Calculations on intermetallic Ti4MoPd [P4/mmm] with r²SCAN yield a volume of the unit cell (Z = 1) of 96.06 Å³. Calculations on CuTaN2 [P63/mmc] with r2SCAN+rVV10 yield a volume of the unit cell of 98.32 Å³ and a number of formula units Z of 2. With MS1, we obtain for intermetallic Ba3Sr [Cmmm] a volume of the unit cell of 510.7 Å³ and a number of formula units Z of 2. Calculations on CrTa2Se4 (chromium tantalum selenide) [C2/m] with PET-OMat-S (machine-learned potential) yield a volume of the unit cell (14 atoms) of 276.1 Å³.